Computed values

| compound | symmetry | functional | result |
|---|---|---|---|
| InAl₆P₄Sb₃ | Cm | HSE06 | volume of the unit cell (Z = 2) 687.1 Å³; volume per atom 24.54 Å³ |
| Hf₄ZnC₂N | R-3m | r2SCAN | volume of the unit cell (hexagonal axes, Z = 3) 334.3 Å³ |
| Ti3CrB4 | R-3m | PBEsol | volume of the unit cell (hexagonal axes) 253.1 Å³; number of atoms in the cell 24 |
| Pd₂Al₃Sn | Pn-3m | HSE06 | volume of the unit cell (Z = 2) 220.0 Å³ |
| NaZrPO₅ | C2/c | HSE06 | volume of the unit cell (32 atoms) 413.9 Å³ |
| GeSn₄SeTe₄ | I4mm | r²SCAN+rVV10 | volume of the unit cell 600.1 Å³; number of formula units Z 2; volume per atom 30.00 Å³ |
| Zn₂YSi₂ | P4/mmm | r²SCAN-L | volume of the unit cell 87.02 Å³; number of formula units Z 1 |
| CuIn3P2Te2 | P-4m2 | r²SCAN+rVV10 | volume of the unit cell 220.5 Å³; number of atoms in the cell 8 |
| LaCoAl₅ | P4/mmm | PBEsol | volume of the unit cell (7 atoms) 127.1 Å³; volume per atom 18.16 Å³ |
| HfSnS₄ | P2/m | r²SCAN+rVV10 | volume of the unit cell (6 atoms) 137.5 Å³ |
| Mg6SnS4Te3 | Immm | PET-OMAD-S+D3(BJ) (machine-learned potential) | volume of the unit cell 588.7 Å³; number of atoms in the cell 28 |
| rock-salt scandium antimonide | Fm-3m | r²SCAN+rVV10 | volume of the unit cell (8 atoms) 202.4 Å³ |